Computed values

When orthorhombic Zn3CaBa3 (#63) is calculated with r²SCAN, the unscreened Drude plasma frequency ħω_p is 2.27 eV, the minimum unscreened plasma energy over polarizations is 1.88 eV, the energy of the lowest-lying plasmon is 8.73 eV, the −ε_1/ε_2 at 633 nm is 0.95, the solar absorptance at zero transmittance is 36 % and the VLT (10 nm film) is 45 %.

We ran r²SCAN on orthorhombic Cd2PdSr (#63) and found that its phonon energy ħω below which 50% of the resistivity ρ(77 K) arises is 8.7 meV.

When rhombohedral Sc2BiLaO6 (#146) (on the lattice of LaBiAl2O6) is calculated with GGA-PBEsol, the lowest zone-center optical phonon frequency (negative if imaginary) is 62.25 1/cm.

When orthorhombic Sc4As3S (#65) is calculated with r2SCAN with the coupling to phonons, the electronic heat capacity coefficient calculated with r2SCAN, after any correction for spin-orbit interaction is 5.26 mJ/(mol K²).

We ran r²SCAN on monoclinic OsMo2Ta6 (#12) and found that its plasma frequency is 5.38 eV, its rms band velocity at the Fermi level is 6.52 ×10⁵ m/s, its product of electrical resistivity ρ and carrier mean free path λ is 11.6 ×10⁻¹⁶ Ω m², its minimum plasma energy ħω_p is 4.47 eV, its plasma frequency along the direction where it is highest is 5.84 eV and its resistivity × MFP along the best axis is 10.1 ×10⁻¹⁶ Ω m².

When F-43m AlAs(110) on I-42d ZnGeAs2(110), fit 4 is calculated with r2SCAN+rVV10 with HSE06 band edges (remark: this method missed its lab check), the E_v(film) - E_v(substrate) is -0.64 eV and the E_c(film) - E_c(substrate) is 0.31 eV.

When orthorhombic NiSHBr (#31) is calculated with r2SCAN+rVV10, the magnetization M is 0.00 μB/atom.

We ran r²SCAN on NiIr4Ga3 (I4/mmm) and found that its crystallographic density D_x is 15.9 g/cc.

When monoclinic AgHfB2O6 (#15) is calculated with HSE, the calculated band gap is 1.82 eV.

We ran r2SCAN+U+rVV10 on monoclinic MnAgRbCl5 (#15) and found that its atomic volume is 27.7 A^3/atom.

When a (100) slab of orthorhombic In3AsSSe2 (#31) (10.3 Å film) is calculated with HISS, the surface ionization energy is 6.35 eV.

When a (110) slab of orthorhombic ruthenium sesquisilicide (Si termination above Si and Si, from the bulk band edges) is calculated with HSE, the CBM depth below vacuum is 3.94 eV.

When HfZrS4 (P2/m) is calculated with vdW-DF3-opt1 (remark: doubtful: it includes the strain energy of another functional's geometry), the ΔE_mix vs. R-3m HfS2 and R-3m ZrS2 is 0.612 meV/atom.

We ran a dielectric-dependent hybrid + spin-orbit coupling on the junction between β-Al0.5Ga1.5O3 and β-Al1.5Ga0.5O3, (001) orientation, at the in-plane lattice constant of β-Al0.5Ga1.5O3 (remark: this method failed a lab check: barrier for holes) and found that its E_v(first layer) - E_v(second layer) is 0.270 eV.

When monoclinic UCe2Ca3As6 (#12) is calculated with r2SCAN+rVV10, the magnetization M is 0.00 μB/atom.

When rhombohedral ZnIrCaSr (#160) is calculated with r2SCAN+rVV10, the exfoliation energy per unit area is 38.3 meV Å⁻², the exfoliation energy E_exf is 153 meV/atom, the N(E_F) of the monolayer is 0.86 per eV per atom, the vacuum level difference between the two sides of the monolayer is 0.17 eV and the geometric thickness of one layer (without vdW radii) is 3.67 Å.